Calculated properties

Mg1 Pt4 Ta2 Zn1 (space group R-3m) by optB88-vdW => conventional cell volume (hexagonal axes) 392.1 Å³, number of formula units Z 3
Al1 Ga1 O3 (space group Cm) by PBEsol => conventional cell volume (Z = 4) 199.2 Å³, volume per atom 9.960 Å³
Nb4O5N3 (space group Cm) by r2SCAN => conventional cell volume 323.0 Å³, number of formula units Z 2
beta-tin Si (space group I41/amd) by PBE => conventional cell volume (4 atoms) 61.67 Å³
Ba4 Sb1 Sn1 (space group I4mm) by r2SCAN => conventional cell volume (Z = 2) 535.4 Å³
Bi2 C4 O16 Rb6 S1 (space group Fd-3) by r2SCAN => conventional cell volume 4141 Å³, number of atoms in the cell 232, volume per atom 17.85 Å³
Al4 Ta1 Ti1 (space group Amm2) by PBE => conventional cell volume (Z = 2) 192.7 Å³
LaOI (space group P4/nmm) by LDA => conventional cell volume 150.3 Å³, number of formula units Z 2, volume per atom 25.05 Å³